We ran r²SCAN on CdMnCrS4 (Imma, orthorhombic) and found that its calculated E_CBM − E_VBM in the gapped spin channel is 1.39 eV.
When Na4Cr3USe8 (R-3m, rhombohedral) is calculated with r²SCAN, the calculated E_CBM − E_VBM in the gapped spin channel is 2.40 eV.
When Na3Mn2CrSe6 (C2/m, monoclinic) is calculated with r²SCAN, the calculated E_CBM − E_VBM in the gapped spin channel is 1.78 eV.
When Ba8Pt4Sc3O18 (Pm-3m) is calculated with r²SCAN, the calculated E_CBM − E_VBM in the gapped spin channel is 0.76 eV.
When LiPtF6 (R-3, rhombohedral) is calculated with r²SCAN, the calculated E_CBM − E_VBM in the gapped spin channel is 3.53 eV.
When Sr4Nb3MoO12 (Im-3m) is calculated with r²SCAN+U, the calculated E_CBM − E_VBM in the gapped spin channel is 2.18 eV.
When Ba2AlIrO6 (Fm-3m, cubic) is calculated with r²SCAN, the calculated E_CBM − E_VBM in the gapped spin channel is 1.89 eV.
We ran r²SCAN on ZnPt2O6 (P-31m) and found that its calculated E_CBM − E_VBM in the gapped spin channel is 1.99 eV.
When La2NbO5 (Pnma, orthorhombic) is calculated with r²SCAN, the calculated E_CBM − E_VBM in the gapped spin channel is 3.83 eV.
We ran r²SCAN on K2Mn2US6 (C2/m, monoclinic) and found that its calculated E_CBM − E_VBM in the gapped spin channel is 2.51 eV.
We ran r²SCAN+U on delafossite EuCuO2 and found that its calculated E_CBM − E_VBM in the gapped spin channel is 3.61 eV.
We ran r²SCAN on Heusler Co2NbAl (Fm-3m) and found that its calculated E_CBM − E_VBM in the gapped spin channel is 0.84 eV.